compound & symmetry & system & method & remark & result \\
\hline
Al5NAs4 & #44 & - & MACE-MPA-0 (machine-learned potential) & - & maximum zone-centre vibrational frequency of the computational cell 597.5 1/cm \\
VCo & Pm-3m & - & r2SCAN meta-GGA & metallic, and in good metals electrons carry most of the heat & bulk-to-shear modulus ratio 2.01; longitudinal elastic wave velocity (vl) 6.80 km/s; shear wave velocity 3.72 km/s; mean sound speed 4.15 km/s; Debye characteristic temperature 539 K; minimum phonon thermal conductivity 1.5 W/(m·K) \\
CaTi2Pt2 & #139 & - & r2SCAN meta-GGA & - & bulk modulus B 123 GPa \\
L12 hafnium trialuminide & - & - & r2SCAN meta-GGA & - & real part of the dielectric function at 633 nm -2.2; imaginary dielectric function ε2(633 nm) 12 \\
La2Sc & R32 & (10-10) surface, 7.1 Å film & r²SCAN+SOC & - & E_vac − EF 2.78 eV \\
Ba2CuO3 & #71 & - & r²SCAN+U & - & density 6.27 g/cm^3; ΔE vs. competing phases -24 meV atom⁻¹ \\
Zr3Rh2CuAl3 & #189 & - & r2SCAN meta-GGA & - & mean Bader charge on zirconium atoms 1.57 e; mean Bader charge on rhodium atoms -2.38 e; mean Bader charge on copper atoms -2.55 e; mean Bader charge on aluminum atoms 0.87 e \\
Mg2VWO6 & P1 & - & r²SCAN+U and HSE06 & signs depend on the cell's orientation & piezoelectric matrix element d31 (strain-charge form) 2.2 pC/N; piezoelectric matrix element d32 (strain-charge form) 0.7 pC/N; piezoelectric matrix element d33 (strain-charge form) -2.7 pC/N; piezoelectric matrix element d34 (strain-charge form) -2.7 pC/N; piezoelectric matrix element d35 (strain-charge form) -2.6 pC/N; piezoelectric matrix element d36 (strain-charge form) 1.2 pC/N \\
La2ScZrPt2 & #72 & - & r2SCAN meta-GGA & - & elastic stiffness C11 120 GPa; elastic stiffness C12 67.7 GPa; elastic stiffness C13 59.2 GPa; elastic stiffness C22 133 GPa; elastic stiffness C23 71.2 GPa; elastic stiffness C33 119 GPa \\
Sr9In3O2 & #164 & - & r2SCAN meta-GGA & - & mean Bader basin volume V_Bader of Sr 23.2 Å3; mean Bader basin volume V_Bader of In 63.3 Å3; mean Bader basin volume V_Bader of O 17.2 Å3 \\
LiLaMg2 & Fm-3m & (211) surface & r2SCAN meta-GGA & perhaps lowered by a distortion & surface energy γ 0.75 J/m2 \\
scheelite lanthanum orthoniobate & - & aluminum atom occupying a niobium lattice site, 1 out of 8 & MACE-MPA-0 (machine-learned potential) & - & substitutional energy 3.28 eV \\
RbSbBrF3 & #2 & hole-type charge carriers & r²SCAN + SOC & The holes are so heavy that they may hop rather than move in bands, which the calculation assumes & Seebeck coefficient α for a doping density of 1e+18/cm³ at 600 K 770 μV K⁻¹; Seebeck coefficient α for a doping density of 1e+19/cm³ at 600 K 572 μV K⁻¹; Seebeck coefficient α for a doping density of 1e+20/cm³ at 600 K 372 μV K⁻¹; Seebeck coefficient α for a doping density of 1e+21/cm³ at 600 K 168 μV K⁻¹ \\
Mg3HgO4 & Pmmm & - & mBJ & - & calculated band gap Eg 1.31 eV \\
In6Sn5 & I4/mmm & - & DFT (PBEsol) & - & shear modulus G 9 GPa; Young modulus 27 GPa \\
Li3CrO4Cl & P4/nmm & - & r2SCAN meta-GGA & - & energy above the ground-state hull 15 meV atom⁻¹; cohesive energy 4.43 eV/atom; density 2.66 g/cm^3 \\
ZrTa(PO4)3 & #161 & - & r2SCAN meta-GGA & - & r²SCAN energy gap without spin-orbit interaction 4.35 eV \\
Sr2Au3Ga6 & #189 & - & DFT (PBEsol) & - & volume 20.9 Å³ per atom \\
TaW & #12 & - & r2SCAN meta-GGA & - & density of states at the Fermi level 0.64 per eV per atom \\
Cu2Si & #71 & - & r2SCAN meta-GGA & - & Vzz at the Cu nucleus -1.25 ×10²¹ V/m²; EFG asymmetry parameter η at the Cu site 0.02; magnitude of the Cu quadrupole coupling constant 6.65 MHz; highest NQR transition frequency for Cu 3.32 MHz; Vzz at the Si nucleus 2.63 ×10²¹ V/m²; EFG asymmetry parameter η at the Si site 0.87 \\
Ni9N & #123 & - & r2SCAN meta-GGA & the magnetic order is undecided & maximum atomic magnetic moment μ_max 0.85 μ_B; saturation magnetic polarisation Js 0.61 T; modulus of the electron spin polarization P(EF) 67 %; energy by which FM order is favored over the best competing order 0.0 meV per magnetic atom \\
LiAgSc2S4 & #74 & - & r2SCAN meta-GGA & - & bulk modulus B 71 GPa \\
MgRhIrS4 & Imma & - & r2SCAN meta-GGA & - & total magnetic moment per atom 0.00 Bohr magnetons per atom \\
Zn3(AsO4)2 (trizinc diarsenate) & #14 & molybdenum atom occupying an arsenic lattice site, at the allowed chemical potentials that minimize its formation energy & r²SCAN with HSE06 band edges & - & formation energy for EF in the middle of the band gap -0.01 eV \\
NbZnGa & #129 & - & v2-sregTM & - & DOS within ~0.2 eV of EF 0.228 states/eV per atom \\
Ba2Mg3AgGe4 & #115 & - & r2SCAN meta-GGA & - & lightness in the CIE L*a*b* color space 66; CIELAB a* (+ red, − green) -1; b* value -11; C* 11 \\
Ti3Mn5Al & C2/m & - & r2SCAN meta-GGA & - & density 5.71 g/cm^3; cohesive energy 3.92 eV/atom; density of states at the Fermi level 0.77 per eV per atom \\
Li2InGaSe4 & #82 & uniaxial strain ∥ [001]: +2% & DFT (PBEsol) & - & lowest zone-centre optic mode frequency (negative when imaginary) 61.25 1/cm; average high-frequency dielectric constant 6.069; long-wavelength refractive index n∞ averaged over polarisation directions 2.464; optical anisotropy Δn (ne − no) 0.105 \\
Al8SbAs7 & #216 & - & HSE06 + SOC & - & undoped electrical conductivity over relaxation time at 900 K 0.00034 ×10¹⁸ per Ω m s \\
NpPuO6Br2 & #12 & - & r2SCAN meta-GGA & - & volume 21.1 Å³ per atom \\
BaNiF4 (barium nickel tetrafluoride) & #36 & (010) slab, F termination above F and Ba, from the bulk band edges & r²SCAN+U & - & surface EA 2.60 eV \\
Fm-3m Yb(110) on F-43m CdTe(110) & - & - & r²SCAN+rVV10 & this method failed a lab check: work of separation & work of separation W_sep 1.84 J/m2 \\